Calculated properties

In the lab, SnO2 (P42/mnm) shows a band gap of 3.6 eV (n-type).
Q: What does HSE06@PBE give for SnO2 (space group No. 227)?
A: The calculated energy gap is 3.64 eV.

Q: What does DFT-r2SCAN give for Al3InSbAs3 (space group No. 156)?
A: The density ρ is 4.356 g cm⁻³, the mean NN distance is 2.513 Å, the lattice parameter a is 4.166 Å, the c lattice constant is 13.75 Å and the average of the 4 shortest interatomic distances from the In site is 2.611 Å.